{"compound": "ZnSc2S4", "space_group": "Fd-3m", "method": "MS2", "conventional cell volume [Å³]": 1152, "number of formula units Z": 8}
{"compound": "rock-salt cesium hydride", "space_group": "Fm-3m", "method": "MS2", "conventional cell volume [Å³]": 260.8, "number of formula units Z": 4}